Computed values

Q: What does r2SCAN+rVV10 give for trigonal SbAsTe2Se (space group #156)?
A: The volume of the conventional unit cell (5 atoms) is 145.1 Å³.

Q: What does LDA give for MgYSn2 (space group P4/mmm)?
A: The unit-cell volume is 92.83 Å³ and the number of atoms in the cell is 4.

Q: What does r2SCAN+rVV10 give for monoclinic FeCl3 (space group #12)?
A: The volume of the unit cell (16 atoms) is 371.8 Å³ and the volume per atom is 23.24 Å³.

Q: What does HSE12s+SOC give for LuZr3Al8 (space group P3m1)?
A: The volume of the unit cell (12 atoms) is 215.5 Å³.

Q: What does r2SCAN give for hexagonal Cs3Ir2H9 (space group #194)?
A: The unit cell volume (Z = 2) is 528.1 Å³.

Q: What does r2SCAN+rVV10 give for monoclinic Ga2SnBi2 (space group #12)?
A: The cell volume V is 532.6 Å³ and the number of formula units Z is 4.

Q: What does r2SCAN+U+rVV10 give for layered LiVO2 (space group #166)?
A: The volume of the unit cell (hexagonal axes) is 106.1 Å³ and the number of formula units Z is 3.

Task: estimate the MACE-MPA-0 (machine-learned potential) result for Fe6CoRh (space group P-4m2).
Answer: volume of the conventional unit cell 194.1 Å³ and number of formula units Z 2